Calculated properties

LaFeCoAs2 (No. 119)
functional: DFT-r2SCAN
La 5d orbital occupancy per atom: 2.2
La 4f orbital occupancy per atom: 0.2
occupied La 4f band centre relative to E_F: -1.90 eV
Fe 3d orbital occupancy per atom: 6.8
occupied Fe 3d band centre relative to E_F: -2.74 eV
Co 3d orbital occupancy per atom: 7.9

Ti2Ni2InSb (I-42d)
functional: DFT-r2SCAN
effective mass of electrons in the (001) plane: 0.93 m₀
electron effective mass along the c axis: 0.88 m₀

LuNiGa4 (No. 63)
functional: DFT-r2SCAN
C_abs/V of a small sphere in water (400–700 nm): 11 μm²/μm³
C_abs/V of a small sphere in water (700–1350 nm): 3.9 μm²/μm³

Zr5Mo (No. 123)
functional: DFT-r2SCAN
resistivity–mean free path product along the worst axis: 17.0 ×10⁻¹⁶ Ω m²

film of tantalum disilicide on silicon (110), with interfacial Pd
functional: r2SCAN with HSE06 band edges
remark: this method failed its lab check
barrier height Φ_Bn: 0.63 eV
barrier height Φ_Bp: 0.48 eV

Ca3Ge2P4 (No. 14)
functional: DFT-r2SCAN
∂E_g/∂p: -40.0 meV/GPa
calculated band gap volume deformation potential: 2.32 eV
calculated volume deformation potential of the minimum direct band gap: 2.33 eV
K: 57.9 GPa

Na3PaO4 (No. 69)
functional: DFT-r2SCAN
ΔE_hull: 0.0 meV atom⁻¹
cohesive energy per atom: 5.35 eV per atom
density: 5.59 g/cm3
formation energy E_f calculated with spin–orbit coupling (SOC): -2.744 eV per atom

CsTl2Bi2Br9 (No. 164)
functional: r2SCAN+rVV10
density: 5.44 g/cm3
energy relative to the most stable decomposition products: 45 meV atom⁻¹
cohesive energy per atom: 2.74 eV per atom